First-principles data

We ran AM05 on the barium vanadium fluoride BaVF6 (space group #166) and found that its lowest optical-branch frequency at the BZ center (negative for an imaginary mode) is -61.35 cm-1.
When the francium palladium antimonide FrPd2Sb (space group #59) is calculated with r²SCAN+rVV10, the unscreened Drude plasma energy is 3.73 eV, the smallest eigenvalue of the unscreened plasma frequency tensor is 0.81 eV, the first (lowest) plasmon energy is 14.30 eV, the fraction of incident sunlight absorbed by an opaque specimen is 55 % and the width of the photon-energy range with hyperbolic dispersion is 1.59 eV.